DFT results

- Cu3MgCr8Se16 (R3m): DFT (r2SCAN) Cu 3d electron count per atom (filled states) 9.7, mean energy of the filled copper 3d states measured from the Fermi level -2.14 eV, Cr 3d electron count per atom (filled states) 4.7, mean energy of the filled chromium 3d states measured from the Fermi level -2.11 eV, Se 4p electron count per atom (filled states) 4.7, mean energy of the filled selenium 4p states measured from the Fermi level -2.97 eV
- Sc4CoGa (C2/c): DFT (r2SCAN) magnetic moment per atom 0.25 μB per atom